Simulation summary

Task: estimate the PBEsol result for AuNaLi2O [P4/mmm].
Answer: electron effective mass m* 0.28 m_0

Q: What does r²SCAN+U give for Y2AlCrO6 [P21/c]?
A: The elastic constant C46 is -6.8 GPa.

Q: What does r²SCAN+U+rVV10 give for Mn2AgRb3Br8 [P-3m1]?
A: The valence-band separation Ev1 − Ev2 within the VBM spin channel is 0.18 eV.

Task: estimate the HSE06 result for Mn2O3F [Cmcm].
Answer: magnitude of the largest Mn magnetic moment within atomic spheres 3.35 μ_B

Task: estimate the r2SCAN result for the (131) surface of MnPt4 [Cmmm].
Answer: surface energy per unit area 1.93 J/m²

Q: What does r2SCAN give for NiPtZn2 [Fm-3m]?
A: The density of states at the Fermi energy is 0.38 per eV per atom.

Task: estimate the r2SCAN result for NbIrSi [Pnma].
Answer: calculated Eg (with SOC) 0.00 eV

Q: What does r2SCAN give for Os2La3O10 [C2/m]?
A: The hole eff. mass (8° from c) is 4.2 m_0, the hole mass along the b-axis is 11 m_0 and the mh* (8° from a*) is 14 m_0.

Q: What does r2SCAN give for CoNdC2 [Cc]?
A: The unscreened plasma frequency is 0.71 eV, the RMS Fermi velocity is 1.30 ×10⁵ m/s, the ρ·λ is 140 ×10⁻¹⁶ Ω m², the lowest plasma frequency ωp is 0.50 eV, the highest plasma frequency ωp in any direction is 0.83 eV and the product of resistivity and electron mean free path along the most favourable axis is 103 ×10⁻¹⁶ Ω m².

Task: estimate the r2SCAN result for ZrPd4Au3 [I4/mmm].
Answer: calculated Eg (with SOC) 0.00 eV

Task: estimate the r²SCAN+SOC result for CaSrBa2Sb2 [P-4m2] (remark: doubtful: the average over energy may be far from the value at the Fermi level itself, and can even change the other way).
Answer: average DOS within approximately ±0.2 eV of the Fermi level 1.563 states/eV per atom

Task: estimate the r2SCAN result for WV2Si6 (001) [C222] (19.1-Å-thick slab).
Answer: surface energy per unit area 2.23 J/m²

Q: What does DD-r²SCANH give for potassium tellurate(IV) (K2TeO3) [P321]?
A: The calculated band-gap energy is 6.47 eV.

Task: estimate the r2SCAN result for RbMgCO3F [P-62m].
Answer: bulk modulus K 71 GPa

Q: What does r2SCAN give for SnCo2LaSb [P4/nmm]?
A: The unscreened plasma frequency is 3.20 eV, the RMS Fermi velocity is 3.29 ×10⁵ m/s, the ρ·λ is 16.6 ×10⁻¹⁶ Ω m², the lowest plasma frequency ωp is 1.81 eV, the highest plasma frequency ωp in any direction is 3.71 eV and the product of resistivity and electron mean free path along the most favourable axis is 12.7 ×10⁻¹⁶ Ω m².

Task: estimate the r²SCAN with HSE06 band edges result for a fluorine substitutional on oxygen (FO) in potassium beryllium phosphate (KBePO4) [Pna21] (Wyckoff 4a (0.01, 0.59, 0.01), at the chemical potential limit that most favors the defect).
Answer: defect formation energy of the +1 charge state for EF at the valence band edge -2.48 eV, defect formation energy of the 0 charge state for EF at the valence band edge 2.16 eV and defect formation energy of the -1 charge state for EF at the valence band edge 6.24 eV

Task: estimate the r2SCAN result for PdIrTa [Cmcm].
Answer: σ_abs/V for a small spherical nanoparticle in water at λ = 400–700 nm 9.1 μm²/μm³ and σ_abs/V for a small spherical nanoparticle in water at λ = 700–1350 nm 2.9 μm²/μm³

Task: estimate the r2SCAN result for MnCaO2 [P4/mmm].
Answer: AFM–PM transition temperature TN 111 K, magnetic transition temperature from mean-field theory (MFT) 164 K and Curie–Weiss temperature -263 K

Q: What does r2SCAN give for SrYbCN2Br2 [Cm]?
A: The calculated minimum vertical gap between the valence and conduction bands is 0.93 eV and the calculated Eg (with SOC) is 0.41 eV.

Q: What does r²SCAN+rVV10 give for (XeF2)(N2O4) [P-1]?
A: The bulk modulus K is 14 GPa.

Experiment gives Cu3AsS4 (phase not stated) a thermal conductivity of 3.02 W/(m K) (300 K).
Task: estimate the r2SCAN result for Cu3AsS4 [I-42m] (at 300 K).
Answer: phonon thermal conductivity (κph) 5.2 W/(m·K), isotope-pure lattice thermal conductivity (LTC) 5.2 W/(m·K), lattice thermal conductivity at a grain size of 100 nm 2.8 W/(m·K), phonon thermal diffusivity Dph 2.5 mm²/s, ρc_v 2.09 MJ/(m³ K) and specific-heat-weighted anharmonic phonon linewidth in percent of frequency 3.4

Q: What does r2SCAN give for RbLiU2S5 [I4/mcm]?
A: The mh (∥ ab) is 5.5 m_0 and the effective hole mass along the crystallographic c axis is 16 m_0.

Task: estimate the r2SCAN result for MgAu11 [Cmmm].
Answer: position of the reflectivity dip 470 nm and R_min at the reflectivity dip 41 %

Task: estimate the HSE06 result for As 3d5/2 core electrons in chalcopyrite magnesium silicon arsenide [I-42d].
Answer: core-electron binding energy (CEBE) measured from the VB top 39.68 eV